Computed values

When Bi2Se3 (R-3m) is measured, the formation enthalpy is -145.5 kJ/mol, or -0.3016 eV/atom (298.15 K).
Q: What does r²SCAN+D4 give for Bi₂Se₃ in P2₁/c?
A: The formation energy is -0.36 eV atom⁻¹.

Q: What does DFT-r2SCAN give for La₆SbSi₂ in Immm?
A: The formation energy is -0.72 eV atom⁻¹.

Q: What does TM give for B20 RuGe in P213?
A: The formation energy is -0.41 eV atom⁻¹.

Q: What does r²SCAN+rVV10 give for GeSc₂Te₄ in P2/m?
A: The formation energy is -0.99 eV atom⁻¹.